HfO$_2$, $\mathrm{V_{Hf}}$ migration, monoclinic, net charge -4 by DFT (r2SCAN) (remark: not checked against measurements) → barrier height for a single migration step of 3.31 Å (shortest jump length) 2.22 eV
Al$_2$O$_3$ [R$\bar{3}$c, rhombohedral], $\mathrm{Ga_{i}}$ migration, corundum, singly positive by DFT (r2SCAN) → 3D migration barrier 1.84 eV
In$_2$O$_3$, $\mathrm{Sb_{i}}$ migration, bixbyite, triply positive by hybrid DFT (HSE06) (remark: In r2SCAN a form with the displaced host atom further from the guest, or the host further rearranged, lies up to 0.4 eV below the lowest compact form; this method missed its lab check) → 3D migration barrier 1.31 eV
BN [P6$_3$/mmc, hexagonal], $\mathrm{Pt_{i}}$ migration, hexagonal, net charge 0 by DFT (r2SCAN) → migration barrier within the (0 0 1) plane 0.27 eV
LaAlO$_3$ [R$\bar{3}$c, rhombohedral], $\mathrm{Br_{i}}$ migration, rhombohedral, singly negative by DFT (r2SCAN) → 3D migration barrier 1.41 eV
AlAs, $\mathrm{C_{i}}$ migration, doubly negative by RPA+ on r²SCAN's orbitals → 3D migration barrier 0.98 eV
La2O3 [P-3m1], Co migration by the interstitial mechanism, hexagonal, charge +1, unpaired electrons: 2 by DFT (r2SCAN) → migration barrier within the (0 0 1) plane 0.95 eV, upper bound to the energy barrier for migration in three dimensions 1.33 eV
MgO, $\mathrm{Cu_{i}}$ migration, singly positive by RPA+ on HSE06's orbitals (remark: this method missed its lab check) → 3D migration barrier 0.30 eV
InP [F-43m], Ru migration by the interstitial mechanism, zinc-blende, charge +1, unpaired electrons: 3 by hybrid DFT (HSE06) (remark: The search reached its limit of time before it had tried every likely hop, so a lower path is likelier than usual) → 3D migration barrier 0.58 eV
GaP, $\mathrm{Zr_{i}}$ migration, singly positive, unpaired electrons: 3 by DFT (r2SCAN) (remark: If the spin changes on the way, to 1 unpaired electrons, the barrier in r2SCAN could be as low as 1.49 eV; If the spin changes on the way, to 1 unpaired electrons, the barrier in HSE06 could be as low as 1.59 eV) → 3D migration barrier 2.33 eV
tetragonal Mg$_2$TiO$_4$, $\mathrm{Mg_{i}}$ migration, ion charge: 2, path: the easiest by HSE06 on a learned potential's paths → activation barrier for hopping 0.25 eV
GaAs, $\mathrm{Mo_{i}}$ migration, doubly positive, unpaired electrons: 2 by DFT (r2SCAN) (remark: If the spin changes on the way, to 4 unpaired electrons, the barrier in r2SCAN could be as low as 1.17 eV; If the spin changes on the way, to 4 unpaired electrons, the barrier in HSE06 could be as low as 1.20 eV) → 3D migration barrier 1.45 eV